Calculated properties

CdZnPbGeAs4 (I-4) was studied in DFT (PBEsol), where its unit cell volume equals 412.7 Å³, its number of atoms in the cell equals 16 and its volume per atom equals 25.79 Å³.